Simulation summary

CuBrCl3 [P-1] / r2SCAN+rVV10 / sunlight absorbed by an opaque piece: 73 % / daylight through a 10 nm film: 73 % / width of hyperbolic range: 0.79 eV / mean interband ε2 from 800 to 2500 nm: 12